Within r2SCAN, Hf2AgIn3 (P4/mmm) is found to have a heat of formation of -0.17 eV per atom.
CdMgS2 (P4/mmm, tetragonal) was studied in r2SCAN shifted to the HSE06 gap, where its long-wavelength limit of the optical refractive index n∞ equals 2.47, its high-frequency dielectric constant equals 6.11, its index of refraction at 589 nm equals 2.61, its long-wavelength Δn equals 0.003, its birefringence at a wavelength of 589 nm equals 0.006 and its direct optical absorption onset E_onset at 1 μm⁻¹ equals 2.57 eV.